Simulation summary

Q: What does WC give for BaLuTe2F in P4/mmm?
A: The formation energy is -2.26 eV/atom.

Q: What does HSE06 give for the Ge–Ge complex (Ge_Al–Ge_Al) in sapphire (alumina)?
A: The metastable charge-state transition level (-/2-) referenced to the VBM is 5.62 eV, the metastable charge-state transition level (-/2-) under the CBM is 2.48 eV, the metastable charge-state transition level (2-/3-) referenced to the VBM is 7.99 eV and the metastable charge-state transition level (2-/3-) under the CBM is 0.12 eV.